First-principles data

At the MACE-MPA-0 (machine-learned potential) level, HfMn2AsP (space group I4mm) (remark: doubtful: it relaxed to a cell whose proportions differ from the given one's by over 8%) shows a volume of the conventional unit cell (10 atoms) of 141.8 Å³. According to r2SCAN meta-GGA, NaAg3SeS (space group P-6m2) has a volume of the conventional unit cell of 268.0 Å³ and a number of formula units Z of 2. According to r2SCAN meta-GGA, GeSi7O16 (space group Immm) has a volume of the conventional unit cell of 383.0 Å³ and a number of formula units Z of 2. According to DFT (PBEsol), Ba3P2O2Te6 (space group P-3m1) has a volume of the conventional unit cell of 424.8 Å³ and a number of formula units Z of 1.